DFT results

Q: What does GGA-PBEsol give for tetragonal Na₂ScGaS₄ (space group I-4)?
A: The frequency of the lowest Γ-point optical mode (negative values denote imaginary frequencies) is 85.81 1/cm, the mean high-frequency relative permittivity is 4.562, the n_∞ (orientational average) is 2.136 and the linear birefringence (e-ray index minus o-ray index) is -0.026.

Task: estimate the r²SCAN result for tetragonal B₂NP (space group P-4m2) (under biaxial strain of -1% in the (001) plane).
Answer: frequency of the lowest Γ-point optical mode (negative values denote imaginary frequencies) 430.1 1/cm, isotropic average of the lattice thermal conductivity tensor at 300 K 123.1 W m-1 K-1, lattice thermal conductivity perpendicular to the c axis at 300 K 124.6 W m-1 K-1, κ_L along the c axis at 300 K 120.0 W m-1 K-1 and directionally averaged lattice thermal conductivity at 300 K without isotope scattering 131.5 W m-1 K-1

Q: What does MACE-MPA-0 (machine-learned potential) give for monoclinic NaNiTiS₄ (space group Cm) (pressurized to 2.5 GPa)?
A: The frequency of the lowest Γ-point optical mode (negative values denote imaginary frequencies) is 77.21 1/cm.

Q: What does MACE-MPA-0 (machine-learned potential) give for tetragonal CrCu₅ (space group P4/mmm) (remark: not the ground state)?
A: The frequency of the lowest Γ-point optical mode (negative values denote imaginary frequencies) is 78.49 1/cm.

Task: estimate the GGA-PBEsol result for zincblende BeS (space group F-43m) (under biaxial strain of -0.5% in the (111) plane).
Answer: frequency of the lowest Γ-point optical mode (negative values denote imaginary frequencies) 578.2 1/cm, isotropic average of the lattice thermal conductivity tensor at 300 K 191.2 W m-1 K-1, lattice thermal conductivity perpendicular to the c axis at 300 K 190.3 W m-1 K-1, κ_L along the c axis at 300 K 193.0 W m-1 K-1 and directionally averaged lattice thermal conductivity at 300 K without isotope scattering 213.1 W m-1 K-1

Q: What does r²SCAN+D3(BJ)-ATM give for tetragonal Li₂CdI₄ (space group P-42m) (under biaxial strain of -1.2% in the (001) plane)?
A: The frequency of the lowest Γ-point optical mode (negative values denote imaginary frequencies) is 39.03 1/cm, the mean high-frequency relative permittivity is 3.589, the n_∞ (orientational average) is 1.895 and the linear birefringence (e-ray index minus o-ray index) is 0.000.

Task: estimate the PET-OMat-S (machine-learned potential) result for rhombohedral Al₇N₂P₄As (space group R3m) (at the lattice parameters of Ga₇N₂P₄As).
Answer: frequency of the lowest Γ-point optical mode (negative values denote imaginary frequencies) 50.13 1/cm

Task: estimate the r²SCAN result for pyrite-type GeN₂ (biaxially strained by +1.5% in the (001) plane, cell otherwise fixed).
Answer: frequency of the lowest Γ-point optical mode (negative values denote imaginary frequencies) 216.9 1/cm, mean high-frequency relative permittivity 6.997 and n_∞ (orientational average) 2.645